Nb5B6 [No. 65] by r2SCAN+rVV10 → conventional cell volume 236.7 Å³, number of formula units Z 2
NaSbSe2 [No. 15] by DFT-r2SCAN → conventional cell volume (16 atoms) 437.9 Å³
Pt3CaSi [No. 107] by SevenNet-l3i5 (machine-learned potential) → conventional cell volume 180.4 Å³, number of formula units Z 2
NiMoWAl [No. 216] by DFT-PBE → conventional cell volume 230.7 Å³, number of formula units Z 4
LiFePO4 [Cmcm] by r2SCAN+U+rVV10 → conventional cell volume 280.6 Å³, number of formula units Z 4
GaBr2 [No. 12] by r2SCAN+D3(BJ) → conventional cell volume (12 atoms) 384.7 Å³
Tl3SbS4 [P-1] by DFT-PBE → conventional cell volume 504.6 Å³, number of formula units Z 2
GaAlRu8TaZr5 [No. 10] by PET-OMat-S (machine-learned potential) → conventional cell volume (Z = 1) 261.7 Å³
Hf2Ge [No. 140] by rev-vdW-DF2 → conventional cell volume 232.2 Å³, number of atoms in the cell 12, volume per atom 19.35 Å³
Au2CaBaAsP [No. 12] by DFT-r2SCAN → conventional cell volume 575.1 Å³, number of formula units Z 4
SnO2 [No. 82] by DFT-PBEsol → conventional cell volume (24 atoms) 551.4 Å³, volume per atom 22.98 Å³
ZrKCl14 [No. 1] by r2SCAN+rVV10 → conventional cell volume (Z = 1) 472.0 Å³